DFT results

Calculations on CoPt₃ (Cmmm, #65) with PBEsol (remark: without LO-TO splitting) yield a highest-frequency Γ mode without LO–TO splitting of 223 cm-1. Calculations on C₂₀H₁₄CuN₁₀O₁₄S₄ (P1̄, #2) with r²SCAN+rVV10 yield an occupation n_3d per Cu atom of 9.2, an occupied Cu 3d band centre relative to the VBM of -2.02 eV, an occupation n_2p per C atom of 2.5, an occupied C 2p band centre relative to the VBM of -5.30 eV, an occupation n_2p per O atom of 4.4 and an occupied O 2p band centre relative to the VBM of -3.88 eV. Calculations on Br₆Na₂Pd (P2₁/c, #14) with HSE06 yield a calculated Eg (direct) of 1.87 eV, a calculated fundamental gap including spin–orbit effects of 1.67 eV and a calculated minimum direct band gap with spin-orbit coupling of 1.69 eV. With r²SCAN+rVV10, we obtain for AlBa₂ScTe₅ (Cmc2₁, #36) a formation energy relative to the convex hull of 7 meV per atom, a cohesion energy of 4.29 eV per atom, a D_calc of 5.29 g/cm^3 and a ΔHf (incl. SOC) of -1.514 eV per atom. Calculations on CsIrO₆W (Imma, #74) with HSE06 yield a size of the largest magnetic moment inside any iridium atomic sphere of 0.80 Bohr magnetons. With r2SCAN, we obtain for Mg2AgN (Cmcm) a mean Bader atomic volume of magnesium of 5.7 Å³, a mean Bader atomic volume of silver of 28.0 Å³ and a mean Bader atomic volume of nitrogen of 20.1 Å³. With r2SCAN, we obtain for NiIrZnGa (F-43m) a nickel site moment of 0.11 Bohr magnetons and an iridium site moment of 0.03 Bohr magnetons. With r²SCAN+U+rVV10, we obtain for CoWO3(SeO4) (Cm) a maximum local magnetic moment of 2.61 Bohr magnetons, a magnetization of 0.00 T and a lowest energy among non-FM spin configurations, referenced to FM of -2 meV per magnetic atom.